[DFT-r2SCAN] VTi3 (#63): density of states within about 0.2 eV of the Fermi level = 1.098 states/eV per atom
[AM05] AlBi3O (#221): density of states within about 0.2 eV of the Fermi level = 0.639 states/eV per atom
[DFT-r2SCAN] Ti4Ag (#166): density of states within about 0.2 eV of the Fermi level = 1.227 states/eV per atom
[HISS] PdNi5 (P-6m2), (11-20) surface, 5.1 Å film: density of states within about 0.2 eV of the Fermi level = 0.217 states/eV per atom, spin polarisation near the Fermi level = 18.71 %, largest spin moment on one atom = 1.025 μB
[rVV10] NbTi2Te2 (#139), cell parameters taken from Hf2NbTe2: density of states within about 0.2 eV of the Fermi level = 0.731 states/eV per atom
[vdW-DF-cx] beta-dichromium nitride, under uniaxial strain of +3% in the [1-100] direction: density of states within about 0.2 eV of the Fermi level = 0.996 states/eV per atom
[rev-vdW-DF2] ZrV2SeS5 (Cm): density of states within about 0.2 eV of the Fermi level = 0.521 states/eV per atom, spin polarisation near the Fermi level = 62.53 %, largest spin moment on one atom = 0.976 μB
[DFT-PBEsol] AlGaZn2 (#12), biaxially strained by +1.2% in the (001) plane (remark: doubtful: the k-mesh, or the interpolation on it, may be too coarse): density of states within about 0.2 eV of the Fermi level = 0.311 states/eV per atom, mean Fermi velocity = 13.37 10⁵ m/s
[DFT-PBEsol] Cd5Al3 (P4/mmm), on the lattice of Ag5Al3: density of states within about 0.2 eV of the Fermi level = 0.379 states/eV per atom
[MS1] ZrAs (P63/mmc), started as NiAs type: density of states within about 0.2 eV of the Fermi level = 0.537 states/eV per atom, mean Fermi velocity = 4.639 10⁵ m/s, energy relative to the P63/mmc structure = 68.52 meV/atom
[DFT-PBEsol] MnAuF6 (R-3): density of states within about 0.2 eV of the Fermi level = 0.593 states/eV per atom, spin polarisation near the Fermi level = 98.49 %, largest spin moment on one atom = 2.706 μB
[DFT-PBEsol] Hf3MoC2N2 (R-3m) (remark: doubtful: the k-mesh, or the interpolation on it, may be too coarse): density of states within about 0.2 eV of the Fermi level = 0.283 states/eV per atom